When W₃Pt₁₁ (Amm2, #38) is calculated with r2SCAN, the E_hull is 27 meV per atom, the E_coh per atom is 6.43 eV/atom, the density of states at the Fermi energy is 0.65 per eV per atom, the unrenormalised electronic heat capacity coefficient is 21.6 mJ/(mol K²), the mass density is 21 g cm⁻³ and the ΔHf (incl. SOC) is -0.232 eV/atom. When SrNiRhSb2 (P4/nmm) is calculated with r2SCAN, the E_hull is 0.0 meV per atom, the E_coh per atom is 4.08 eV/atom, the density of states at the Fermi energy is 0.59 per eV per atom, the unrenormalised electronic heat capacity coefficient is 6.95 mJ/(mol K²), the mass density is 7.72 g cm⁻³ and the ΔHf (incl. SOC) is -0.683 eV/atom. When FrIrO3 (P63/mmc) is calculated with r2SCAN, the E_hull is 0.0 meV per atom, the density of states at the Fermi energy is 0.47 per eV per atom, the unrenormalised electronic heat capacity coefficient is 5.50 mJ/(mol K²), the mass density is 8.12 g cm⁻³ and the ΔHf (incl. SOC) is -1.163 eV/atom. We ran r2SCAN on Cr2Al3 (P4132) and found that its E_hull is 91 meV per atom, its E_coh per atom is 3.68 eV/atom, its density of states at the Fermi energy is 0.33 per eV per atom, its unrenormalised electronic heat capacity coefficient is 3.85 mJ/(mol K²) and its mass density is 4.23 g cm⁻³.